DFT results

Within r2SCAN+rVV10, harmonic, Th2AsI2 [R-3m] is found to have a lowest cell-doubling phonon frequency (r2SCAN, negative if imaginary) of 12 cm^-1, a r2SCAN maximum zone-center phonon frequency without the nonanalytic correction of 226 cm^-1, a lowest optical phonon frequency ω_opt(Γ) in r2SCAN (< 0 if imaginary) of 60 cm^-1, a mean vibrational frequency from the r²SCAN functional of 109 cm^-1, a zero-point vibrational energy (ZPVE) from the r2SCAN meta-GGA of 20.2 meV atom⁻¹ and an upper bound over lower bound of the lowest forbidden phonon frequency range (DFT-r2SCAN, 1 if there is none) of 1.31.